DFT results

According to DFT (r2SCAN), Sc2WO6 in No. 136 has a rms displacement along one axis (O, 0 K) of 5.4 pm, a rms displacement along one axis (O, 300 K) of 7.5 pm, a rms displacement along one axis (Sc, 0 K) of 4.1 pm, a rms displacement along one axis (Sc, 300 K) of 6.8 pm, a rms displacement along one axis (W, 0 K) of 2.6 pm and a rms displacement along one axis (W, 300 K) of 5.3 pm. According to DFT (r2SCAN), RbNbTe2 in P-6m2 has a rms displacement along one axis (Rb, 0 K) of 5.0 pm, a rms displacement along one axis (Rb, 300 K) of 12.5 pm, a rms displacement along one axis (Nb, 0 K) of 3.6 pm, a rms displacement along one axis (Nb, 300 K) of 8.0 pm, a rms displacement along one axis (Te, 0 K) of 3.6 pm and a rms displacement along one axis (Te, 300 K) of 8.7 pm. At the DFT (r2SCAN) level, wurtz-stannite AgCd2GaS4 shows a rms displacement along one axis (S, 0 K) of 5.3 pm, a rms displacement along one axis (S, 300 K) of 11.4 pm, a rms displacement along one axis (Ga, 0 K) of 4.4 pm, a rms displacement along one axis (Ga, 300 K) of 10.4 pm, a rms displacement along one axis (Ag, 0 K) of 5.5 pm and a rms displacement along one axis (Ag, 300 K) of 17.1 pm.